Task: estimate the r2SCAN+rVV10 result for wurtzite-derived beryllium silicon nitride.
Answer: density 3.25 g/cm3, energy above the convex hull of competing phases -150 meV/atom and cohesive energy (E_coh) 6.03 eV per atom
As measured, it has a density of 3.24 g/cm³ (298 K, X-ray).

Task: estimate the DFT-r2SCAN result for lanthanum palladium gallium germanide (La2Pd3Ga4Ge) (No. 115).
Answer: Im ε_inter at ħω = 0.5 eV 86, Im ε_inter at ħω = 0.75 eV 56, Im ε_inter at ħω = 1 eV 30, Im ε_inter at ħω = 1.25 eV 27, Im ε_inter at ħω = 1.5 eV 23 and Im ε_inter at ħω = 2 eV 16

Task: estimate the DFT-r2SCAN result for Ag4Al intermetallic (No. 87).
Answer: optical dielectric constant (real part, 633 nm) -15 and dielectric loss factor ε″ at 633 nm wavelength 3.5

Q: What does DFT-r2SCAN give for scandium niobium carbide (ScNbC) (No. 59)?
A: The shear modulus G is 82.5 GPa, the Young's modulus is 203 GPa, the Poisson coefficient is 0.23, the density is 5.29 g/cm3, the B is 112 GPa and the universal anisotropy index A^U is 1.6.

Task: estimate the r2SCAN+rVV10 result for ordered Cs0.5Na0.5BCl4 (No. 147).
Answer: conduction-band density-of-states effective mass 4.0 m_e, Nc at 300 K 2e+20 cm⁻³, splitting between the lowest and second-lowest conduction bands 0.00 eV, mh 5.6 m_e, hole DOS mass mdh 7.4 m_e and Nv at 300 K 5.1e+20 cm⁻³

Q: What does DFT-PBEsol give for ordered WGe0.25Si1.75 (No. 99)?
A: The compression modulus is 227 GPa.

Q: What does r2SCAN with HSE06 band edges give for the LaOs2–germanium(001) interface (remark: this method failed its lab check)?
A: The electron injection barrier is 0.35 eV and the hole injection barrier is 0.30 eV.

Task: estimate the DFT-r2SCAN result for Hf2RhAu3 intermetallic (No. 99).
Answer: D(EF) with spin-orbit interaction 0.43 per eV per atom

Task: estimate the DFT-r2SCAN result for LaY2Rh3C6 (C2).
Answer: density 6.921 g/cm3, mean nearest-neighbour distance 1.871 Å, lattice parameter a 8.654 Å, lattice parameter b 6.578 Å, cell parameter along the c axis 5.903 Å and angle β between the conventional lattice vectors a and c 95.09 degrees

Task: estimate the r2SCAN+rVV10 result for trigonal gallium phosphate (0001) on top of rhombohedral yttrium oxyfluoride (0001).
Answer: ideal work of separation (W_sep) 0.757 J m⁻², minimum interfacial distance 1.79 Å and interfacial dipole energy 0.0719 eV

Task: estimate the r2SCAN+rVV10 result for tetragonal yttrium disilicide (001) on top of 3C-Ag(100).
Answer: ideal work of separation (W_sep) 2.41 J m⁻², minimum interfacial distance 2.53 Å and ΔΦ (YSi2 relative to Ag) 0.289 eV

Q: What does DFT-r2SCAN give for the 119Sn Mössbauer resonance in TiNi14Sn intermetallic (No. 123)?
A: The isomer shift (IS) at the Sn site relative to CaSnO3 or SnO2 is 1.23 mm/s, the quadrupole splitting (QS) at the Sn site is -0.21 mm/s, the EFG Vzz (Sn) is 2.51 ×10²¹ V/m² and the asymmetry parameter of the electric field gradient at Sn is 0.00.